First-principles data

r2SCAN+rVV10 gives anti-Ruddlesden–Popper Ca₄Bi₂O a rms displacement along one axis at 298 K (Ca) of 0.108 Å, a rms displacement along one axis at 298 K (Bi) of 0.096 Å and a rms displacement along one axis at 298 K (O) of 0.168 Å.
r2SCAN+rVV10 with HSE06 band edges gives interstitial S in 1T-TiS2 in P-3m1 (remark: further charges may be stable) a transition level above valence band (+4/0) of 0.40 eV and a transition level below conduction band (+4/0) of 0.22 eV.
GW (G0W0 from r2SCAN) gives Zn5SeTe4 in Cm a theoretical widest gap near the Fermi level of 2.197 eV and a theoretical gap between filled and empty levels of 2.197 eV.
DFT-r2SCAN gives La₂MgPt₂Al₃ in Cm, No. 8 a volume of 21.8 Å³/atom.
DFT-HSE06 predicts that ZnCoO(PO₄) in P1̄, No. 2 has a sizes of the largest moments within atomic spheres (Co) of 3.02 μB.
DFT-r2SCAN gives an interstitial lithium impurity at the film-substrate interface of Si₀.₅Ge₀.₅ on Ge(001) (1.55×10¹⁴ per cm²) (remark: the alloy is an ordered stand-in) a segregation energy (from the interior of Ge) of -0.07 eV, a segregation energy (from the interior of Si0.5Ge0.5) of 0.11 eV and a partition energy (inside Si0.5Ge0.5 less inside Ge) of -0.18 eV.
DFT-r2SCAN gives MgMn₃Ru₃P₄ in P6̄m2, No. 187 a log moment slope with log volume of 1.00 and a hydrostatic bulk modulus of 163 GPa.
DFT-HSE06 gives BaSr2Pb3Se4S2 in C2 a formation energy of -1.42 eV/atom.
r2SCAN+rVV10 gives a vertical MoTeSe/WSe₂ heterostructure of monolayers a binding energy of 17.5 meV/Å², a spacing of 3.52 Å and an interface dipole of 0.0604 eV.
BEEF-vdW gives Rb₃NiO₂ in P4₂/mnm, No. 136 a largest spin moment on one atom of 0.772 μB.
DFT-r2SCAN gives FeAsO in P2₁/c, No. 14 an electrons per atom (filled shells, Fe 3d) of 6.4, a band centre from the Fermi level (filled shells, Fe 3d) of -2.99 eV, an electrons per atom (filled shells, As 4s) of 1.6, a band centre from the Fermi level (filled shells, As 4s) of -10.97 eV, an electrons per atom (filled shells, As 4p) of 3.0 and a band centre from the Fermi level (filled shells, As 4p) of -4.01 eV.
DFT-r2SCAN gives ScPd₅Al₄ in P4/mmm, No. 123 a reflectance (450 nm) of 30 %, a reflectance (550 nm) of 50 %, a reflectance (633 nm) of 67 % and a reflectance (650 nm) of 70 %.
r2SCAN+SOC predicts that p-type transport in SrCa₅O₆ in C2/m, No. 12 has a Seebeck coefficient at 600 K (doping 1e+18 per cm³) of 766 μV/K, a Seebeck coefficient at 600 K (doping 1e+19 per cm³) of 568 μV/K, a Seebeck coefficient at 600 K (doping 1e+20 per cm³) of 372 μV/K and a Seebeck coefficient at 600 K (doping 1e+21 per cm³) of 191 μV/K.
DFT-r2SCAN gives CaScGa in P4/nmm, No. 129 a density of states within about 0.2 eV of the Fermi level of 0.346 states/eV per atom.
DFT-HSE06 gives Li4RuSiO6 in C2 a theoretical least direct gap of 2.01 eV.
HSEsol gives VMoO₅ in P4/n, No. 85 (remark: in its own antiferromagnetic order) a net magnetic moment of 0.00 μB/atom.